Simulation summary

[r²SCAN+rVV10] IrErSb [F-43m] (remark: 4f moments left out): total spin moment = 0.00 μB per formula unit
[DFT-PBEsol] layered MoLiO2 [R-3m]: net magnetic moment = 0.00 μB/formula unit
[MS0] Hf2CrMn3 [R-3m] (remark: doubtful): magnetic moment = 3.15 μB/formula unit
[DFT-r2SCAN] CoLa [Cmcm] (remark: other calculations of this phase find no net moment): net magnetisation per formula unit = 0.52 μB
[DFT-r2SCAN] LuNaSe2 [R-3m]: magnetic moment per formula unit = 0.00 μB
[r²SCAN+U] CaCu3Fe2Sb2O12 [Pn-3]: total spin moment per formula unit = 7.0 μB
[DFT-HSE06] CaMnF4 [I4/mcm] (remark: other calculations of this phase find no net moment): net moment per formula unit = 5.00 μB
[DFT-r2SCAN] AlGdEuO4 [I4mm]: total spin moment = 0.01 μB per formula unit
[DFT-r2SCAN] Li2OsZn3 [P-3m1]: net magnetic moment = 0.00 μB per formula unit
[r²SCAN+D3] 211 MAX phase AlTi2C: total spin moment = 0.00 μB/formula unit
[vdW-DF-cx] MoW3Se8 [P-6m2]: total magnetic moment = 0.00 μB per formula unit
[DFT (LDA)] WVHf2 [Fm-3m] (remark: another spin order may be lower): magnetic moment = 1.74 μB/formula unit